PBE+D3(BJ) run on Zr2Br3Cl5 (space group P1) finished: unit cell volume (10 atoms) = 295.9 Å³, volume per atom = 29.59 Å³
DFT (LDA) run on Ag2In2TeSe3 (space group C2) finished: unit cell volume (16 atoms) = 444.3 Å³